{"compound": "RbHoTe2", "space_group": "R-3m", "method": "r²SCAN+rVV10 shifted to the HSE06 gap", "long-wavelength refractive index": 2.46, "high-frequency dielectric constant": 6.06, "real refractive index (589 nm)": 2.73, "birefringence in the long-wavelength limit": 0.147, "birefringence at a wavelength of 589 nm": 0.256, "threshold energy for direct absorption of 1 per micrometer [eV]": 2.97}